Simulation summary

- GeScSbS$_4$ (No. 22): PET-MAD-S 1.6 (machine-learned potential) conventional cell volume 612.9 Å³, number of atoms in the cell 28